Simulation summary

RhIrCu in P4/nmm by r2SCAN -> imaginary part of the dielectric constant due to interband transitions at 3 eV 15, imaginary part of the dielectric constant due to interband transitions at 5 eV 5.6
MnZr27Te26 in P-6m2 by r2SCAN -> computed energy band gap 0.00 eV
CaAu₆Al₃ in P1 by r2SCAN -> average interband contribution to Im(ε) in the 800–2500 nm range 65
C₁₆H₁₂Cl₂CoN₈ in P1̄ by r²SCAN+rVV10 -> Co magnetic moment 2.57 Bohr magnetons